DFT results

HgAl2S4 (I-4) / GGA-PBE / computed E$_{gap}$: 1.98 eV
tetragonal MoTaW$_{2}$ (P4mm) / EAM (force field) / lowest optical-branch frequency at the BZ center (negative for an imaginary mode): 117.4 cm-1
InGa2PSb2 (P3m1), (11-20) surface, 4.3 Å film / PET-MAD-S 1.6 (machine-learned potential) / specific surface energy: 0.38 J m⁻²
La3CrAs5 (P63/mcm) / GGA-PBE / total magnetic moment per atom: 0.00 μ_B/atom